Computed values

NaBa4B3N6 (space group Im-3m); diffusion Monte Carlo on cohesion (with LDA's fixed nodes, against r2SCAN); DMC correction to the cohesive energy: -0.12 eV per atom
CaZrN2 (space group R-3m); diffusion Monte Carlo on cohesion (with LDA's fixed nodes, against r2SCAN); DMC correction to the cohesive energy: 0.06 eV per atom
Ca3Si2P4 (space group P2_1/c); diffusion Monte Carlo on cohesion (with LDA's fixed nodes, against r2SCAN); DMC correction to the cohesive energy: -0.18 eV per atom
AlSi2C2N (space group P6_3mc); diffusion Monte Carlo on cohesion (with LDA's fixed nodes, against r2SCAN); DMC correction to the cohesive energy: 0.08 eV per atom
barium magnesium fluoride (space group Cmcm); diffusion Monte Carlo on cohesion (with LDA's fixed nodes, against r2SCAN+rVV10); DMC correction to the cohesive energy: -0.14 eV per atom